[r2SCAN meta-GGA] Sc3AlN (Cmmm): lightness (L*) = 75, redness (a*) = -1, CIELAB yellow-blue coordinate b* = -2, chroma (C*ab) = 2
[r2SCAN meta-GGA] MgPd2Ga intermetallic (Cmcm, no. 63): lightness (L*) = 79, redness (a*) = 9, CIELAB yellow-blue coordinate b* = 21, chroma (C*ab) = 23
[r2SCAN meta-GGA] tantalum arsenide (TaAs) (P-6m2, no. 187): lightness (L*) = 75, redness (a*) = 0.00, CIELAB yellow-blue coordinate b* = 4, chroma (C*ab) = 4
[r2SCAN meta-GGA] ε-titanium hydride (I4/mmm, no. 139): lightness (L*) = 78, redness (a*) = 1, CIELAB yellow-blue coordinate b* = 4, chroma (C*ab) = 4